We ran PBEsol+DMFT at 600 K with a fixed double counting, paramagnetic on InTi2 in P-3m1 and found that its band gap of the paramagnetic state from DMFT is 0.0 eV, its DFT+DMFT mass enhancement factor is 1.46, its γ per formula unit (DMFT) is 16.1 mJ/(mol K²), its largest instantaneous local magnetic moment along one axis from DMFT is 1.74 μB and its largest long-time local moment (z component, paramagnetic DMFT) is 0.60 μB.
When Eu2Pt3Si5 in Ibam is calculated with r²SCAN, the average atomic basin volume of europium from Bader analysis is 17.6 Å3, the average atomic basin volume of platinum from Bader analysis is 23.4 Å3 and the average atomic basin volume of silicon from Bader analysis is 14.1 Å3.
We ran r²SCAN on BiAu8Sr2 in C2/m and found that its unscreened Drude plasma energy is 4.15 eV, its smallest principal Drude plasma energy ħω_p is 3.71 eV, its lowest plasmon frequency is 9.47 eV, its −ε′/ε″ (633 nm) is 0.54, its solar absorptance of an opaque sample is 35 % and its visible transmittance T_vis at a film thickness of 10 nm is 29 %.
When the point defect O_i in BaZrB2O6 in R-3 is calculated with r2SCAN with HSE06 band edges (remark: further charges may be stable), the (0/-2) level relative to the valence band maximum is 2.08 eV and the (0/-2) level's depth below the conduction band minimum is 3.98 eV.
We ran r²SCAN on Mg5PdAg4 in P4/mmm and found that its ρ(300 K) is 5 μΩ·cm.
We ran HSE on BaAu2O4 in I41/a and found that its computed E_g^dir is 3.13 eV, its computed band gap with SOC is 3.02 eV and its computed SOC-corrected minimum direct gap is 3.02 eV.
We ran HSE on a (001) film of ZrNb2Mo2 (about 9 Å thick (on the ordered crystal's own axes), with Cr for the outermost Mo) and found that its electronic density of states near the Fermi level (within about 0.2 eV) is 0.588 states/eV per atom, its degree of spin polarisation around E_F is -13.63 % and its largest on-site spin moment is 3.672 μB.
When CuCo3TiTa in R3m (+2.4% uniaxial strain along [0001]) is calculated with r2SCAN+SOC, the V/N is 12 Å³/atom.
When ZrMn2Ge4O12 in P4/nbm is calculated with r2SCAN+U, the formation energy relative to the convex hull is 0.0 meV per atom and the D_calc is 4.97 g/cm3.
When CuVP2O8 in P2_1/m (at 600 K) is calculated with r²SCAN, the median phonon mean free path for heat conduction is 15 nm, the thermal-conductivity-weighted median phonon group velocity is 3.0 km/s and the median relaxation time of heat-carrying phonons is 4.4 ps.
When GeP7 in P21/c is calculated with HSE06 with spin–orbit coupling, the intrinsic thermopower along the most conductive direction at 600 K is 401 uV/K, the intrinsic thermopower along the most conductive direction at 900 K is 379 uV/K, the zero-doping Seebeck coefficient at 600 K in the second most conductive principal direction is 45 uV/K, the zero-doping Seebeck coefficient at 900 K in the second most conductive principal direction is -23 uV/K, the undoped Seebeck coefficient along the third-best conducting direction at 600 K is -322 uV/K and the undoped Seebeck coefficient along the third-best conducting direction at 900 K is -200 uV/K.
When Rh4Mg3Ge in I4/mmm is calculated with r²SCAN (remark: metallic, and in good metals electrons carry most of the heat), the B/G ratio is 1.83, the longitudinal speed of sound is 5.68 km/s, the S-wave velocity V_S is 3.20 km/s, the average sound velocity is 3.55 km/s, the Debye temperature is 437 K and the κ_L,min is 1.1 W m⁻¹ K⁻¹.
When Mn2ZrGe2 in I4/mmm is calculated with r²SCAN, the interband ε_2 at 3 eV is 12 and the interband ε_2 at 5 eV is 10.
When the point defect Ga_La in amorphous LaO (atomic ratio La:O = 40:60) is calculated with HSE (remark: this method failed its lab check; a learned potential made the glass; the carrier often lies away from the defect), the standard deviation over sites of the +1/0 transition level above the valence band edge is 0.30 eV.
We ran r2SCAN with HSE06's shift on amorphous Zn51In31Al18 oxide (remark: a learned potential made the glass) and found that its refractive index (633 nm) is 2.003.
We ran r²SCAN on MgZn2-type Tc2Tm and found that its real part of the dielectric constant at a wavelength of 633 nm is -9.2 and its imaginary part of the dielectric function at 633 nm is 29.
When YSe2S in Cmcm is calculated with r2SCAN+rVV10, the formation energy is -1.5 eV per atom.
When Li2AmF6 in P-31m is calculated with HSE, the computed E_g^dir is 3.41 eV.
When MnCsAs in P4/nmm (at 300 K) is calculated with r2SCAN+rVV10, the median phonon mean free path for heat conduction is 20 nm, the thermal-conductivity-weighted median phonon group velocity is 1.5 km/s and the median relaxation time of heat-carrying phonons is 13 ps.
We ran HSE on MnCo4Al2In in Pmmm and found that its electronic density of states near the Fermi level (within about 0.2 eV) is 0.372 states/eV per atom, its degree of spin polarisation around E_F is -28.56 % and its largest on-site spin moment is 3.855 μB.
When Ir2FeCr in Pmmm is calculated with r2SCAN with spin–orbit coupling, the Cr orbital moment for magnetization along the a axis is 0.076 μB, the Fe orbital moment for magnetization along the a axis is 0.072 μB, the Cr orbital magnetic moment (spin quantization axis along c) is 0.077 μB and the Fe orbital magnetic moment (spin quantization axis along c) is 0.081 μB.
When CoRhTa4 in P4/mcc is calculated with r²SCAN, the length of lattice vector a is 6.181 Å and the c-axis lattice parameter is 5.068 Å.
When SnIn2MgO6 in R3 is calculated with r²SCAN (remark: signs depend on the cell's orientation), the d11 coefficient is -0.6 pC/N, the d14 coefficient is 1.7 pC/N, the d15 coefficient is -0.6 pC/N, the d22 coefficient is 0.4 pC/N, the d31 coefficient is 0.2 pC/N and the d33 coefficient is -3.9 pC/N.
When SnSc4N3 in P6_3/mmc is calculated with r²SCAN, the formation energy is -1.8 eV per atom.